DFT results

According to r2SCAN+rVV10, KPbGeBr5 (C2/c) has an electrons per atom (filled shells, K 3p) of 6.0, a band centre from the valence band top (filled shells, K 3p) of -12.65 eV, an electrons per atom (filled shells, Pb 6s) of 2.0, a band centre from the valence band top (filled shells, Pb 6s) of -6.69 eV, an electrons per atom (filled shells, Pb 6p) of 1.4 and an electrons per atom (filled shells, Ge 4s) of 1.9.

At the r²SCAN level, Ag3AsS3 (R3c) shows a hole mass (in the ab plane) of 0.46 m_e and a hole mass (along c) of 1.1 m_e.

At the r²SCAN level, monoclinic intermetallic La2RuCuZn (P21/m, #11) shows an absorption of a small sphere in water (400 to 700 nm) of 15 μm²/μm³ and an absorption of a small sphere in water (700 to 1350 nm) of 4.5 μm²/μm³.

At the r2SCAN+rVV10 level, orthorhombic cesium sodium lutetium telluride (CsNaLu2Te4) (Cmcm, #63) shows a bulk modulus of 36 GPa.